Fe<sub>2</sub>LiO<sub>4</sub>Rb (Pma2) was studied in r²SCAN+U, where its net magnetic moment equals 0.00 μB per formula unit.